First-principles data

monoclinic AgO2Sr in C2/m, monoclinic, -1.2% uniaxial strain along [001] / r2SCAN+D3(BJ) / lowest optical phonon frequency at Γ (imaginary shown as negative) 55.72 1/cm